Crystal  Space group  Method  Remark  Result
tetragonal Mo1 N1 Ti1  No. 119  PET-MAD-S 1.6 (machine-learned potential)  -  cell volume V 143.6 Å³; number of atoms in the cell 12
orthorhombic Ge1 Nb1 Pt1  No. 62  r²SCAN  -  cell volume V 192.4 Å³; number of atoms in the cell 12; volume per atom 16.03 Å³
tetragonal In2 Nb1 Ru1 Sn3  No. 132  r²SCAN  -  cell volume V (Z = 4) 611.5 Å³
GaAl2N2P  P21  GGA-PBE  -  cell volume V 163.6 Å³; number of atoms in the cell 12
CrPtAl  P63/mmc  MACE-MPA-0 (machine-learned potential)  not the ground state  cell volume V 89.88 Å³; number of atoms in the cell 6; volume per atom 14.98 Å³
hexagonal Mn1 O3 Y1  No. 185  MS2  -  cell volume V (30 atoms) 369.0 Å³; volume per atom 12.30 Å³
tetragonal spinel ZnMn2O4  -  HSE06+D3  -  cell volume V (28 atoms) 296.8 Å³
Nb3Se2Te4  P-6m2  vdW-DF3-opt2  -  cell volume V (9 atoms) 233.2 Å³
tetragonal Mg2 Sc1 Zr2  No. 139  LDA  -  cell volume V 213.3 Å³; number of formula units Z 2
cubic Cd1 In4 O8 Zn1  No. 216  LDA  -  cell volume V 733.4 Å³; number of formula units Z 4
celestine (SrSO4)  Pnma  SCAN  -  cell volume V (24 atoms) 302.9 Å³
rhombohedral Al1 In3 P3 Sb1  No. 160  GGA-PBEsol  -  cell volume V (hexagonal axes) 626.7 Å³; number of formula units Z 3